Calculated properties

| Formula | Symmetry | Functional | Remark | Result |
|---|---|---|---|---|
| BiAgOS | P4/nmm | r2SCAN with spin–orbit coupling | The undoped crystal's own electrons and holes change the coefficient by 10 μV/K or more up to 10¹⁸ per cm³ at 600 K and up to 10¹⁹ at 900 K, and the second set's often at heavier doping and lower temperature too. Those values, of which some even have their sign reversed, hang on the gap, and on giving electrons and holes the same relaxation time. r2SCAN usually makes a gap too narrow. HSE06 gives these bands a gap of 1.12 eV | undoped Seebeck coefficient (600 K) -201 μV/K; undoped Seebeck coefficient (900 K) -160 μV/K |
| Sn2Se3S | P-1 | HSE06 with spin–orbit coupling | - | undoped Seebeck coefficient (600 K) -503 μV/K; undoped Seebeck coefficient (900 K) -394 μV/K |
| ordered CuGa0.5Al0.5Se2 | I-4 | r2SCAN with spin–orbit coupling | The undoped crystal's own electrons and holes change the coefficient by 10 μV/K or more up to 10¹⁸ per cm³ at 900 K, and the second set's often at heavier doping and lower temperature too. Those values hang on the gap, and on giving electrons and holes the same relaxation time. r2SCAN usually makes a gap too narrow. HSE06 gives these bands a gap of 1.73 eV | undoped Seebeck coefficient (600 K) -605 μV/K; undoped Seebeck coefficient (900 K) -406 μV/K |
| La3SnO6 | Cmc21 | HSE06 with spin–orbit coupling | - | undoped Seebeck coefficient (b, 300 K) 2 μV/K |
| Ge3TeSe2 | P21/m | r2SCAN with spin–orbit coupling | The undoped crystal's own electrons and holes change the coefficient by 10 μV/K or more up to 10¹⁸ per cm³ at 300 K, up to 10¹⁹ at 600 K and up to 10²⁰ at 900 K, and the second set's often at heavier doping and lower temperature too. Those values, of which some even have their sign reversed, hang on the gap, and on giving electrons and holes the same relaxation time. r2SCAN usually makes a gap too narrow. HSE06 gives these bands a gap of 0.42 eV | undoped Seebeck coefficient (300 K) -239 μV/K; undoped Seebeck coefficient (600 K) -144 μV/K; undoped Seebeck coefficient (900 K) -117 μV/K |
| tantalum ruthenium antimonide (TaRuSb) | F-43m | r2SCAN with spin–orbit coupling | The undoped crystal's own electrons and holes change the coefficient by 10 μV/K or more up to 10¹⁹ per cm³ at 900 K, and the second set's often at heavier doping and lower temperature too. Those values hang on the gap, and on giving electrons and holes the same relaxation time. HSE06 gives these bands a gap of 1.27 eV | undoped Seebeck coefficient (600 K) -246 μV/K; undoped Seebeck coefficient (900 K) -157 μV/K |
| Ag3SeO4F | P-43m | r2SCAN with spin–orbit coupling | The undoped crystal's own electrons and holes change the coefficient by 10 μV/K or more up to 10¹⁸ per cm³ at 600 K and up to 10²⁰ at 900 K, and the second set's often at heavier doping and lower temperature too. Those values, of which some even have their sign reversed, hang on the gap, and on giving electrons and holes the same relaxation time. r2SCAN usually makes a gap too narrow. HSE06 gives these bands a gap of 1.97 eV | undoped Seebeck coefficient (600 K) -412 μV/K; undoped Seebeck coefficient (900 K) -292 μV/K |
| CaGa2As2 | R-3m | r2SCAN with spin–orbit coupling | The undoped crystal's own electrons and holes change the coefficient by 10 μV/K or more up to 10¹⁹ per cm³ at 600 K and up to 10¹⁹ at 900 K, and the second set's often at heavier doping and lower temperature too. Those values hang on the gap, and on giving electrons and holes the same relaxation time. r2SCAN usually makes a gap too narrow. HSE06 gives these bands a gap of 0.38 eV | undoped Seebeck coefficient (300 K) 98 μV/K; undoped Seebeck coefficient (600 K) 23 μV/K; undoped Seebeck coefficient (900 K) -5 μV/K |
| CdAg2SiTe2Se2 | Fmm2 | HSE06 with spin–orbit coupling | - | undoped Seebeck coefficient (a, 600 K) -123 μV/K; undoped Seebeck coefficient (a, 900 K) -60 μV/K; undoped Seebeck coefficient (b, 600 K) -682 μV/K; undoped Seebeck coefficient (b, 900 K) -485 μV/K; undoped Seebeck coefficient (c, 600 K) -730 μV/K; undoped Seebeck coefficient (c, 900 K) -504 μV/K |
| PtSeS | P3m1 | HSE06 with spin–orbit coupling | - | undoped Seebeck coefficient (300 K) -357 μV/K; undoped Seebeck coefficient (600 K) -215 μV/K; undoped Seebeck coefficient (900 K) -158 μV/K |
| CuBSeS | Cc | r2SCAN with spin–orbit coupling | - | undoped Seebeck coefficient (best conducting, 900 K) 95 μV/K; undoped Seebeck coefficient (second, 900 K) -470 μV/K; undoped Seebeck coefficient (third, 900 K) -653 μV/K |
| intermetallic CaMg5Bi4 | P-3m1 | HSE06 with spin–orbit coupling | - | undoped Seebeck coefficient (a, 300 K) -166 μV/K; undoped Seebeck coefficient (a, 600 K) -148 μV/K; undoped Seebeck coefficient (a, 900 K) -131 μV/K; undoped Seebeck coefficient (c, 300 K) 51 μV/K; undoped Seebeck coefficient (c, 600 K) 59 μV/K; undoped Seebeck coefficient (c, 900 K) 60 μV/K |
| barium telluride (BaTe2) | I4/mcm | HSE06 with spin–orbit coupling | - | undoped Seebeck coefficient (a, 600 K) 22 μV/K; undoped Seebeck coefficient (a, 900 K) 15 μV/K; undoped Seebeck coefficient (c, 600 K) -83 μV/K; undoped Seebeck coefficient (c, 900 K) -65 μV/K |
| zirconium chloride (ZrCl) | R-3m | HSE06 with spin–orbit coupling | - | undoped Seebeck coefficient (a, 300 K) -29 μV/K; undoped Seebeck coefficient (a, 600 K) -32 μV/K; undoped Seebeck coefficient (a, 900 K) -34 μV/K; undoped Seebeck coefficient (c, 300 K) -115 μV/K |
| thallium phosphide (TlP5) | Pmc21 | HSE06 with spin–orbit coupling | - | undoped Seebeck coefficient (900 K) -258 μV/K |
| indium selenide (In2Se3) | Cc | HSE06 with spin–orbit coupling | - | undoped Seebeck coefficient (best conducting, 900 K) -380 μV/K; undoped Seebeck coefficient (second, 900 K) -710 μV/K; undoped Seebeck coefficient (third, 900 K) -775 μV/K |
| CdP4 | P21/c | r2SCAN with spin–orbit coupling | The undoped crystal's own electrons and holes change the coefficient by 10 μV/K or more up to 10¹⁹ per cm³ at 900 K, and the second set's often at heavier doping and lower temperature too. Those values hang on the gap, and on giving electrons and holes the same relaxation time. r2SCAN usually makes a gap too narrow. HSE06 gives these bands a gap of 1.03 eV | undoped Seebeck coefficient (third, 300 K) -510 μV/K; undoped Seebeck coefficient (third, 600 K) 214 μV/K; undoped Seebeck coefficient (third, 900 K) 135 μV/K |
| Ca5P3F | P63/mcm | r2SCAN with spin–orbit coupling | - | undoped Seebeck coefficient (a, 600 K) 683 μV/K; undoped Seebeck coefficient (a, 900 K) 448 μV/K; undoped Seebeck coefficient (c, 600 K) 601 μV/K; undoped Seebeck coefficient (c, 900 K) 411 μV/K |
| BiAgSeS | P63mc | r2SCAN with spin–orbit coupling | The undoped crystal's own electrons and holes change the coefficient by 10 μV/K or more up to 10¹⁹ per cm³ at 600 K and up to 10²⁰ at 900 K, and the second set's often at heavier doping and lower temperature too. Those values, of which some even have their sign reversed, hang on the gap, and on giving electrons and holes the same relaxation time. r2SCAN usually makes a gap too narrow. HSE06 gives these bands a gap of 0.85 eV | undoped Seebeck coefficient (a, 600 K) -377 μV/K; undoped Seebeck coefficient (a, 900 K) -240 μV/K; undoped Seebeck coefficient (c, 600 K) 356 μV/K; undoped Seebeck coefficient (c, 900 K) 279 μV/K |
| Ag3SF | R3 | HSE06 with spin–orbit coupling | - | undoped Seebeck coefficient (900 K) -469 μV/K |
| MoSeS | P-6m2 | r2SCAN with spin–orbit coupling | The undoped crystal's own electrons and holes change the coefficient by 10 μV/K or more up to 10¹⁸ per cm³ at 600 K and up to 10¹⁹ at 900 K, and the second set's often at heavier doping and lower temperature too. Those values hang on the gap, and on giving electrons and holes the same relaxation time. r2SCAN usually makes a gap too narrow. HSE06 gives these bands a gap of 0.97 eV | undoped Seebeck coefficient (600 K) -99 μV/K; undoped Seebeck coefficient (900 K) -67 μV/K |
| holmium silver telluride (HoAgTe2) | P-421m | r2SCAN with spin–orbit coupling | The undoped crystal's own electrons and holes change the coefficient by 10 μV/K or more up to 10¹⁸ per cm³ at 900 K, and the second set's often at heavier doping and lower temperature too. Those values hang on the gap, and on giving electrons and holes the same relaxation time. r2SCAN usually makes a gap too narrow. In the DFT code and without spin-orbit coupling, HSE06 gives these bands a gap of 1.42 eV | undoped Seebeck coefficient (a, 600 K) 414 μV/K; undoped Seebeck coefficient (a, 900 K) 282 μV/K; undoped Seebeck coefficient (c, 600 K) -245 μV/K; undoped Seebeck coefficient (c, 900 K) -204 μV/K |
| lithium copper oxide (LiCuO) | I4/mmm | r2SCAN with spin–orbit coupling | The undoped crystal's own electrons and holes change the coefficient by 10 μV/K or more up to 10¹⁸ per cm³ at 900 K, and the second set's often at heavier doping and lower temperature too. Those values hang on the gap, and on giving electrons and holes the same relaxation time. r2SCAN usually makes a gap too narrow. HSE06 gives these bands a gap of 2.29 eV | undoped Seebeck coefficient (a, 900 K) -784 μV/K; undoped Seebeck coefficient (c, 900 K) -646 μV/K |
| yttrium niobium nitride (YNbN2) | P63/mmc | r2SCAN with spin–orbit coupling | The undoped crystal's own electrons and holes change the coefficient by 10 μV/K or more up to 10¹⁸ per cm³ at 300 K, up to 10¹⁹ at 600 K and up to 10²⁰ at 900 K, and the second set's often at heavier doping and lower temperature too. Those values hang on the gap, and on giving electrons and holes the same relaxation time. r2SCAN usually makes a gap too narrow. HSE06 gives these bands a gap of 0.35 eV | undoped Seebeck coefficient (a, 300 K) 149 μV/K; undoped Seebeck coefficient (a, 600 K) 100 μV/K; undoped Seebeck coefficient (a, 900 K) 73 μV/K; undoped Seebeck coefficient (c, 300 K) -352 μV/K; undoped Seebeck coefficient (c, 600 K) -292 μV/K; undoped Seebeck coefficient (c, 900 K) -265 μV/K |
| dysprosium rhodium carbide (DyRh3C) | Pm-3m | HSE06 | - | undoped Seebeck coefficient (300 K) -6 μV/K; undoped Seebeck coefficient (600 K) -11 μV/K; undoped Seebeck coefficient (900 K) -6 μV/K |
| lead oxide (PbO2) | Pnma | r2SCAN with spin–orbit coupling | The undoped crystal's own electrons and holes change the coefficient by 10 μV/K or more up to 10²¹ per cm³ at 300 K, up to 10²¹ at 600 K and up to 10²¹ at 900 K, and the second set's often at heavier doping and lower temperature too. Those values, of which some even have their sign reversed, hang on the overlap, and on giving electrons and holes the same relaxation time. r2SCAN can close a real gap | undoped Seebeck coefficient (a, 600 K) -42 μV/K; undoped Seebeck coefficient (a, 900 K) -50 μV/K; undoped Seebeck coefficient (b, 300 K) -33 μV/K; undoped Seebeck coefficient (b, 600 K) -53 μV/K; undoped Seebeck coefficient (b, 900 K) -62 μV/K |
| Ag2HgGeTe2S2 | C2 | HSE06 with spin–orbit coupling | - | undoped Seebeck coefficient (600 K) -423 μV/K; undoped Seebeck coefficient (900 K) -300 μV/K |
| ordered Mg0.5Hg0.5Se | Pmn21 | r2SCAN with spin–orbit coupling | The undoped crystal's own electrons and holes change the coefficient by 10 μV/K or more up to 10¹⁸ per cm³ at 900 K, and the second set's often at heavier doping and lower temperature too. Those values hang on the gap, and on giving electrons and holes the same relaxation time. r2SCAN usually makes a gap too narrow. HSE06 gives these bands a gap of 1.31 eV | undoped Seebeck coefficient (a, 600 K) -190 μV/K; undoped Seebeck coefficient (a, 900 K) -150 μV/K; undoped Seebeck coefficient (b, 600 K) -778 μV/K; undoped Seebeck coefficient (b, 900 K) -521 μV/K; undoped Seebeck coefficient (c, 600 K) -573 μV/K; undoped Seebeck coefficient (c, 900 K) -381 μV/K |
| tetragonal AgTmTe2 | - | r2SCAN with spin–orbit coupling | The undoped crystal's own electrons and holes change the coefficient by 10 μV/K or more up to 10¹⁸ per cm³ at 900 K, and the second set's often at heavier doping and lower temperature too. Those values hang on the gap, and on giving electrons and holes the same relaxation time. r2SCAN usually makes a gap too narrow. In the DFT code and without spin-orbit coupling, HSE06 gives these bands a gap of 1.40 eV | undoped Seebeck coefficient (a, 600 K) 454 μV/K; undoped Seebeck coefficient (a, 900 K) 296 μV/K; undoped Seebeck coefficient (c, 600 K) -245 μV/K; undoped Seebeck coefficient (c, 900 K) -204 μV/K |
| CrAg3O4Cl | P4/nmm | r2SCAN with spin–orbit coupling | The undoped crystal's own electrons and holes change the coefficient by 10 μV/K or more up to 10¹⁸ per cm³ at 900 K, and the second set's often at heavier doping and lower temperature too. Those values hang on the gap, and on giving electrons and holes the same relaxation time. r2SCAN usually makes a gap too narrow. HSE06 gives these bands a gap of 2.25 eV | undoped Seebeck coefficient (900 K) 270 μV/K |
| ZrSe2 | P63mc | HSE06 with spin–orbit coupling | - | undoped Seebeck coefficient (a, 600 K) -80 μV/K; undoped Seebeck coefficient (a, 900 K) -102 μV/K; undoped Seebeck coefficient (c, 600 K) 878 μV/K; undoped Seebeck coefficient (c, 900 K) 627 μV/K |
| lead cadmium uranium oxide (Pb2CdUO6) | P21/c | r2SCAN with spin–orbit coupling | - | undoped Seebeck coefficient (best conducting, 900 K) 916 μV/K; undoped Seebeck coefficient (second, 900 K) 933 μV/K; undoped Seebeck coefficient (third, 900 K) 794 μV/K |